First-principles data

[r2SCAN meta-GGA] Sc8Si3Te4S (space group R-3m, #166): E above hull = 18 meV/atom, E_coh = 4.90 eV/atom, total density of states (TDOS) at E_F = 0.33 per eV per atom, unrenormalized Sommerfeld coefficient γ_0 = 12.5 mJ/(mol K²), volumetric mass density = 4.51 g cm⁻³, ΔE_f with SOC = -1.255 eV/atom
[r2SCAN+rVV10] BiCrS2 (space group P21/m): E above hull = 0.0 meV/atom, E_coh = 3.88 eV/atom, total density of states (TDOS) at E_F = 0.13 per eV per atom, unrenormalized Sommerfeld coefficient γ_0 = 1.20 mJ/(mol K²), volumetric mass density = 6.27 g cm⁻³, ΔE_f with SOC = -0.755 eV/atom